First-principles data

Formula; Symmetry; Functional; Result
TaSn; P213; r2SCAN; "unit cell volume 159.1 Å³; number of atoms in the cell 8"
MgHgSeTe; P3m1; PET-OMat-S (machine-learned potential); "unit cell volume 127.7 Å³; number of formula units Z 1"
GaAlAs2; P2/m; r2SCAN; "unit cell volume 187.6 Å³; number of formula units Z 2"
CaGe2Br6; P-31m; r2SCAN+rVV10; "unit cell volume 270.6 Å³; number of formula units Z 1"
Cu2PbPAs; P4mm; PBE; "unit cell volume 107.1 Å³; number of formula units Z 1"
Sn3GeS4Se2Te2; Cm; rev-vdW-DF2; "unit cell volume 623.0 Å³; number of atoms in the cell 24"
Sn2WSiO8; R3m; r2SCAN; "unit cell volume (hexagonal axes, Z = 3) 954.6 Å³; volume per atom 26.52 Å³"
LiNbWO6; R3; r2SCAN; "unit cell volume (hexagonal axes, Z = 3) 316.2 Å³; volume per atom 11.71 Å³"